| formula | system | theory | remark | binding energy (positive if they attract) (Fermi level at the conduction band's bottom) [eV] |
|---|---|---|---|---|
| baddeleyite-type hafnia | defect pair of interstitial lithium and calcium at the hafnium position | HSE06 hybrid DFT | some electrons of Li_i(-1) may be the host's own | 0.24 |